We ran r2SCAN with HSE06 band edges on P-site O in Ca3Al2P4 (space group C2/c, no. 15) (frac. coords [0.16, 0.09, 0.94], Wyckoff symbol 8f) (remark: further charges may be stable) and found that its emission bandwidth at 300 K for hole capture by a center of charge -1 is 0.45 eV.
We ran DFT-r2SCAN on SrPtWO6 (space group P312, no. 149) and found that its bulk elastic modulus is 104 GPa.
When MgCdZn2S4 (space group I-42m, no. 121) is calculated with r2SCAN+rVV10, the shear elastic modulus is 25 GPa and the Young's modulus is 66 GPa.
When CaNi4In (space group F-43m, no. 216) is calculated with DFT-r2SCAN, the Ni 3d electron count per atom (filled states) is 8.9, the centre of gravity of the occupied Ni 3d states with respect to the Fermi energy is -1.65 eV, the In 5s electron count per atom (filled states) is 1.4, the centre of gravity of the occupied In 5s states with respect to the Fermi energy is -6.17 eV, the In 5p electron count per atom (filled states) is 2.5 and the centre of gravity of the occupied In 5p states with respect to the Fermi energy is -3.32 eV.
We ran DFT-r2SCAN on TaWSi (space group Pnma, no. 62) and found that its bulk elastic modulus is 253 GPa.
We ran DFT-r2SCAN on SrNi4As3 (space group P4/mmm, no. 123) and found that its ε′(633 nm) is -6.9 and its dielectric loss factor ε″ at 633 nm wavelength is 9.8.
When Ba2YSb2 (space group Ibam, no. 72) is calculated with r2SCAN+rVV10, the principal EFG component Vzz at the Sb site is 6.85 ×10²¹ V/m², the EFG asymmetry parameter η at the Sb site is 0.35, the Sb quadrupolar coupling constant CQ (absolute value) is 90.0 MHz and the frequency of the uppermost Sb NQR line is 26.4 MHz.
We ran DFT-HSE06 on Al-site Si in Ga2AlN3 (space group Imm2, no. 44) and found that its (+1/0) donor level above the valence band is 3.73 eV and its (+1/0) donor level below the conduction band is 0.04 eV.
When Zr3Te2 (space group I4/mmm, no. 139) is calculated with r2SCAN+rVV10, harmonic, the r2SCAN wavenumber of the lowest Γ-point optical phonon (negative when imaginary) is 63 1/cm, the r2SCAN maximum zone-center phonon frequency without the nonanalytic correction is 220 1/cm, the lowest r2SCAN phonon frequency at zone-boundary points q = G/2 (negative if imaginary) is 24 1/cm, the max. imag. phonon freq. (r2SCAN, listed as negative, 0 if none) is 0 1/cm, the highest frequency in the r²SCAN phonon dispersion is 228 1/cm and the mean phonon wavenumber at the r²SCAN level is 143 1/cm.
We ran DFT-r2SCAN on Fe2Pt9Zn (space group P4/mmm, no. 123) and found that its volume dependence of the magnetic moment, ∂ln m/∂ln V is 0.32 and its incompressibility K is 245 GPa.
When Ba2Cu2CmNbO8 (space group P4/mmm, no. 123) is calculated with r2SCAN+U, the Cu quadrupolar coupling constant CQ (absolute value) is 66.9 MHz, the frequency of the uppermost Cu NQR line is 33.4 MHz, the principal EFG component Vzz at the Nb site is -7.19 ×10²¹ V/m², the EFG asymmetry parameter η at the Nb site is 0.00, the Nb quadrupolar coupling constant CQ (absolute value) is 55.7 MHz and the frequency of the uppermost Nb NQR line is 9.28 MHz.
We ran HSE06+SOC on holes in ZnInAsTe (space group R3m, no. 160) and found that its 900 K Seebeck coefficient when doped to 1e+18 carriers per cubic centimeter is 559 uV/K, its 900 K Seebeck coefficient when doped to 1e+19 carriers per cubic centimeter is 412 uV/K, its 900 K Seebeck coefficient when doped to 1e+20 carriers per cubic centimeter is 224 uV/K and its 900 K Seebeck coefficient when doped to 1e+21 carriers per cubic centimeter is 91 uV/K.